At the r2SCAN with spin–orbit coupling level, CH$_{6}$N$_{2}$OS (P2$_{1}$/c) shows a r2SCAN gap with the coupling of 4.06 eV.

At the r2SCAN with spin–orbit coupling level, K$_{2}$PdCl$_{2}$F$_{4}$ (I4/mmm) shows a r2SCAN gap with the coupling of 1.63 eV.